When NiV2O6 in C2/c is calculated with r²SCAN+U (remark: the magnetic order is undecided), the net magnetic moment is 2.00 μB/formula unit.